Computed values

1. Ca2Hg3Si (calcium mercury silicide) (No. 166): PBE cell volume (hexagonal axes, 18 atoms) 440.0 Å³
2. Sr2Zn3InGe4 (strontium zinc indium germanide) (No. 115): r2SCAN unit cell volume 215.7 Å³, number of formula units Z 1, volume per atom 21.57 Å³
3. intermetallic VTa2 (No. 139): vdW-DF3-opt1 unit cell volume (6 atoms) 96.94 Å³, volume per atom 16.16 Å³
4. Be7CdS5Se3 (No. 156): WC unit cell volume 262.7 Å³, number of atoms in the cell 16